| formula | method | remark | result |
|---|---|---|---|
| crystal of InP grown at anion share 1 and a temperature of 1000 °C, with magnesium doping of 10^18.4 per cm³ | Our DFT code (r2SCAN) | - | log10 of the hole concentration in cm⁻³ 18.31; decimal logarithm of the compensation charge density in cm⁻³ 15.77; supersaturation expressed as a chemical potential difference 0.0200 eV |
| 4H-SiC, doped with 10^18.1 cm⁻³ Al and 10^19.8 cm⁻³ Ge, grown at 2100 °C with anion share 1 | VASP (PBEsol with hybrid band edges) | - | log10 of the hole concentration in cm⁻³ 16.04; decimal logarithm of the compensation charge density in cm⁻³ 14.75; supersaturation expressed as a chemical potential difference -0.436 eV |
| GaAs, doped with 10^18.1 cm⁻³ Be, grown at 900 °C with anion share 0.5 | VASP (PBEsol) | - | log10 of the hole concentration in cm⁻³ 18.08; acceptor transition level relative to the VBM 0.0202 eV; supersaturation expressed as a chemical potential difference -1.17 eV |
| SnS, doped with 10^20.2 cm⁻³ Li, grown at 400 °C with anion share 1 and 10^−2.5 bar of hydrogen, annealed at 275 °C | VASP (PBEsol with hybrid band edges) | hydrogen from H2 or its compound with the anion, whichever gives it the lower chemical potential | log10 of the hole concentration in cm⁻³ 20.19; acceptor transition level relative to the VBM 0.00139 eV; log10 of the solubility limit in cm⁻³ 19.73; supersaturation expressed as a chemical potential difference 0.159 eV |
| crystal of AlSb grown at anion share 0.95 and a temperature of 900 °C, with mercury doping of 10^20.1 per cm³ | VASP (PBEsol) | - | log10 of the hole concentration in cm⁻³ 20.10; supersaturation expressed as a chemical potential difference 0.0336 eV |
| MgTe with 45% ZnTe, doped with 10^15.4 cm⁻³ Li, grown at 700 °C with anion share 1 | VASP (PBEsol with hybrid band edges) | - | log10 of the hole concentration in cm⁻³ 15.33; decimal logarithm of the compensation charge density in cm⁻³ 14.29; supersaturation expressed as a chemical potential difference -1.01 eV |
| (Mg, Te) co-doped InP–10% GaP (10^18.85 cm⁻³ Mg, 10^18.8 cm⁻³ Te) annealed at 475 °C after growth at 1000 °C in 10^−1 bar of hydrogen at anion share 0.5 | VASP (PBEsol) | - | log10 of the hole concentration in cm⁻³ 17.77; log10 of the solubility limit in cm⁻³ 19.90; supersaturation expressed as a chemical potential difference -0.291 eV |
| 10^17.6 cm⁻³ Al-doped 4H-SiC from growth at 1200 °C and anion share 1 | HSE06 defect energies in mass action | - | log10 of the hole concentration in cm⁻³ 16.78; supersaturation expressed as a chemical potential difference -0.547 eV |
| arsenic-doped CdTe containing 20 mol% ZnTe, with a dopant concentration of 10^17.6 cm⁻³, grown at 520 °C and anion share 0.2 | Our DFT code (r2SCAN) | - | log10 of the hole concentration in cm⁻³ 17.50; supersaturation expressed as a chemical potential difference -0.545 eV |
| CuGaS2, doped with 10^20.08 cm⁻³ Be, grown at 950 °C with anion share 1 and copper share 1 | HSE (33% exact exchange) defect energies with mass action | - | log10 of the hole concentration in cm⁻³ 19.82; decimal logarithm of the compensation charge density in cm⁻³ 19.47; supersaturation expressed as a chemical potential difference -0.0809 eV |
| crystal of SnO grown at anion share 1 and a temperature of 400 °C, with thallium doping of 10^17.5 per cm³ | VASP (PBEsol with hybrid band edges) | - | log10 of the hole concentration in cm⁻³ 17.48; acceptor transition level relative to the VBM 0.0606 eV; supersaturation expressed as a chemical potential difference -0.230 eV |
| SiGe:Ga (39% Ge, N_Ga = 10^19.33 cm⁻³, T_growth = 650 °C) | VASP (PBEsol with hybrid band edges) | - | log10 of the hole concentration in cm⁻³ 19.33; decimal logarithm of the compensation charge density in cm⁻³ 12.25; supersaturation expressed as a chemical potential difference -0.0864 eV |
| CuGaSe₂ grown at 550 °C (anion share 1, Cu share 1) with Zn at a doping level of 10^18.5 cm⁻³ | VASP (PBEsol with hybrid band edges) | - | log10 of the hole concentration in cm⁻³ 17.51; acceptor transition level relative to the VBM 0.0408 eV; supersaturation expressed as a chemical potential difference -0.531 eV |
| silicon containing 10^20 Ga atoms/cm³ and 10^16 Sb atoms/cm³, heat-treated at 300 °C following growth in a 10^−1 bar hydrogen ambient at 1200 °C | Our DFT code (r2SCAN) | - | log10 of the hole concentration in cm⁻³ 20.00; log10 of the solubility limit in cm⁻³ 20.51; supersaturation expressed as a chemical potential difference -0.274 eV |
| MoTe2, doped with 10^19.7 cm⁻³ Nb, grown at 800 °C with anion share 1 | Our DFT code (r2SCAN) | - | log10 of the hole concentration in cm⁻³ 19.56; acceptor transition level relative to the VBM 0.0649 eV; supersaturation expressed as a chemical potential difference -0.308 eV |
| SnSe, doped with 10^20.2 cm⁻³ Na, grown at 550 °C with anion share 1 | VASP (PBEsol with hybrid band edges) | - | log10 of the hole concentration in cm⁻³ 20.20; log10 of the solubility limit in cm⁻³ 20.16; supersaturation expressed as a chemical potential difference 0.0153 eV |